Simulation summary

With PBE0-1/3, we obtain for Zr substituting for Lu in SrLuCuSe3 in Cmcm (1 in 6) a computed occupied-unoccupied gap of 2.058 eV, a net magnetic moment of the simulation cell (spin only) of 1 μ_B and a maximum local spin moment of 0.631 μ_B.
Calculations on Bi₄MnFe₃O₁₂ in P1, no. 1 with r²SCAN+U yield a computed energy band gap of 1.45 eV.
With r²SCAN+D4, we obtain for Hg₂Cd₄S₃Se₃ in P3m1, no. 156 (remark: doubtful: it includes the strain energy of another functional's geometry) a formation energy of -0.58 eV/atom.
Calculations on Cs₂WOCl₅ in I4mm, no. 107 with r²SCAN+U+rVV10 yield an average spin moment per W atom including induced moments of 1 μ_B.
Calculations on Sc₂Pt in P6̄2m, no. 189 with DFT-r2SCAN yield a ratio of absorption cross-section to particle volume for a small sphere suspended in water at wavelengths of 400 to 700 nm of 16 μm²/μm³ and a ratio of absorption cross-section to particle volume for a small sphere suspended in water at wavelengths of 700 to 1350 nm of 7.3 μm²/μm³.
With HSE06+SOC, we obtain for holes in the valence band of half-Heusler NbIrGe a maximum PF/τ at 300 K of 33 ×10¹⁰ W/(m K² s), a maximum PF/τ at 600 K of 97 ×10¹⁰ W/(m K² s) and a maximum PF/τ at 900 K of 160 ×10¹⁰ W/(m K² s).
Calculations on interstitial H in antifluorite K2PtCl6 in Fm-3m with r²SCAN+rVV10 with HSE06 band edges yield a 0–0 transition energy for hole capture starting from charge state 0 of 1.99 eV, a reorganisation energy λ for hole capture by a centre of charge 0 of 1.02 eV, an average phonon energy for hole capture in charge state 0 of 38 meV, a classical energy barrier for hole capture by multiphonon emission at charge 0 of 0.23 eV, an emission maximum assuming radiative hole capture by a center of charge 0 of 0.97 eV and a PL band width W(300 K) for hole capture by the 0 state of 0.59 eV.
Calculations on BaAg₂Au₉ in R3̄m, no. 166 with DFT-r2SCAN yield a CIELAB lightness L* of 80, a CIE 1976 a* coordinate of 1, a CIELAB b* (+ yellow, − blue) of 11 and a C* (CIELAB color) of 11.
With DFT-HSE06, we obtain for Li₂CoMn(PO₄)₂ in P2₁/m, no. 11 a computed energy band gap of 4.40 eV.
Calculations on AgBi₂F₈ in C2/m, no. 12 with DFT-r2SCAN yield a computed energy band gap of 0.00 eV.
With DFT (LDA), we obtain for the (010) surface of Sr3As2 in Immm (11.9 Å film) an E_vac − E_CBM of 2.09 eV.
Calculations on ScPO₄ (scandium(III) phosphate) in Cmcm, no. 63 with G0W0+BSE yield an electron–hole binding energy of the lowest direct excitonic state of 0.964 eV, a lowest bright exciton energy of 5.903 eV and a refractive index at 589 nm including excitonic effects of 1.790.